Simulation summary

## Fe₅Y₃O₁₂ [Ia3̄d, no. 230]
r2SCAN+U results
computed smallest valence-to-conduction band separation at the same k-point: 2.35 eV
observed: band gap 2.8 eV